- orthorhombic MoGaAs [Fdd2]: DFT-r2SCAN unit cell volume (Z = 8) 374.6 Å³
- trigonal Au₂PdIn [P3m1]: SevenNet-l3i5 (machine-learned potential) unit cell volume 74.64 Å³, number of atoms in the cell 4
- rhombohedral YScIn₂N₄ [R3m]: DFT-r2SCAN unit cell volume (hexagonal axes) 308.5 Å³, number of formula units Z 3
- FeIrZn4 [C2/m]: DFT-r2SCAN unit cell volume 160.5 Å³, number of atoms in the cell 12
- TiTaMnNi [F-43m]: rMS-RPBEl unit cell volume (Z = 4) 219.9 Å³
- cubic TlBi [Pm-3m]: DFT-PBEsol unit cell volume (2 atoms) 58.63 Å³
- tetragonal Sr₃Tl [P4/mmm]: DFT (LDA) (remark: doubtful: it relaxed to a cell whose proportions differ from the given one's by over 8%) unit cell volume 155.3 Å³, number of atoms in the cell 4, volume per atom 38.83 Å³
- BiSF [P63mc]: r²SCAN+D3(BJ)-ATM unit cell volume (6 atoms) 128.5 Å³, volume per atom 21.41 Å³
- tetragonal CaMgTi₂O₆ [P4₂/nmc]: DFT-r2SCAN unit cell volume (40 atoms) 420.4 Å³
- orthorhombic Ti₂VSi₃ [Amm2]: AM05 unit cell volume 163.0 Å³, number of atoms in the cell 12
- monoclinic ScBr₂I [C2/m]: r²SCAN+D3(BJ) unit cell volume 532.6 Å³, number of atoms in the cell 16
- rhombohedral K₃SbTe₃ [R3m]: DFT (LDA) unit cell volume (hexagonal axes, 21 atoms) 737.5 Å³
- orthorhombic stannous sulfide (SnS) [Ama2]: rev-vdW-DF2 unit cell volume (8 atoms) 194.4 Å³, volume per atom 24.30 Å³
- cubic ZrIrCoAl [F-43m]: MACE-MPA-0 (machine-learned potential) unit cell volume (16 atoms) 242.4 Å³, volume per atom 15.15 Å³
- CoIrNi2Si4 [Pm]: DFT-PBEsol unit cell volume (Z = 1) 98.95 Å³
- tetragonal CoFe₂Zn [P4mm]: DFT-PBEsol unit cell volume (4 atoms) 45.46 Å³, volume per atom 11.37 Å³
- K2PtRh2Se6 [C2/m]: r²SCAN+rVV10 unit cell volume 537.9 Å³, number of atoms in the cell 22
- Pt4Mg5Ga [C2/m]: DFT-PBEsol unit cell volume 357.5 Å³, number of atoms in the cell 20
- monoclinic Ru₄PtCu₄Al₃ [Cm]: MACE-MPA-0 (machine-learned potential) unit cell volume 321.0 Å³, number of formula units Z 2
- trigonal BaRuNiO₆ [P312]: DFT-r2SCAN unit cell volume 124.8 Å³, number of atoms in the cell 9
- cubic Na₃SI [Pm-3m]: DFT-PBE unit cell volume 150.9 Å³, number of formula units Z 1
- rhombohedral CrMoF₆ [R-3]: DFT-r2SCAN unit cell volume (hexagonal axes) 299.3 Å³, number of formula units Z 3
- trigonal Ga₄Te₃Se [P3m1]: PBE+D3 unit cell volume 236.7 Å³, number of formula units Z 1
- cubic Sc₅AuS₈ [F-43m]: DFT-r2SCAN unit cell volume (Z = 4) 1226 Å³